Calculated properties

Compound & Symmetry & Theory & Remark & Result \\
\hline
CaRu2GeP & I4mm & r2SCAN & - & states at the Fermi level 0.51 per eV per atom \\
V3Zn3C & Fd-3m & r2SCAN & metallic, and in good metals electrons carry most of the heat & bulk over shear modulus 1.58; longitudinal sound speed 6.80 km/s; transverse sound speed 3.98 km/s; mean sound speed 4.41 km/s; Debye temperature 571 K; minimum lattice thermal conductivity 1.6 W/(m K) \\